Simulation summary

When BiPd₂Hf (space group P4/mmm) is calculated with r²SCAN, the bulk modulus is 120 GPa.
When In₂MgBa (space group Fm3̄m) is calculated with GGA-PBEsol, the bulk modulus is 35 GPa.
When Zn₆MgY₅ (space group Immm) is calculated with r²SCAN, the bulk modulus is 62 GPa.
We ran r²SCAN on BaLaPd2P2 (space group P-3m1) and found that its bulk modulus is 88 GPa.